DFT results

MoBe$_8$Ge$_4$Si$_3$P$_{16}$ [No. 82] by DFT (r2SCAN) => cell volume (64 atoms) 1108 Å³
rhombohedral Fe₂BiTiO₆ [#146] by CHGNet 0.3.0 (machine-learned potential) => cell volume (hexagonal axes) 364.2 Å³, number of formula units Z 3